formula, space group, method, result
CsAuMgTe2, Cmme, r²SCAN, volume of the conventional unit cell (20 atoms) 728.0 Å³
cubic PmMgIn2, Fm-3m, r2SCAN+rVV10, volume of the conventional unit cell 402.6 Å³; number of atoms in the cell 16; volume per atom 25.16 Å³
hexagonal GaAl2C, P63/mmc, r²SCAN, volume of the conventional unit cell (8 atoms) 106.7 Å³
β-Ge3N4, P63/m, SevenNet-0 (machine-learned potential), volume of the conventional unit cell 178.1 Å³; number of formula units Z 2
triclinic Y3Ni2Au2, P-1, MACE-MPA-0 (machine-learned potential), volume of the conventional unit cell (7 atoms) 150.7 Å³
monoclinic P2Se, C2/m, rVV10, volume of the conventional unit cell 290.2 Å³; number of formula units Z 4
monoclinic ScPb2TaO6, P21/c, HSE06, volume of the conventional unit cell (Z = 2) 266.1 Å³
Pb2CdSnS4, Pmm2, PBEsol, volume of the conventional unit cell 189.3 Å³; number of atoms in the cell 8; volume per atom 23.67 Å³